formula, space group, theory, bulk elastic modulus [GPa]
ZnScGaZrN4, R3m, r2SCAN, 197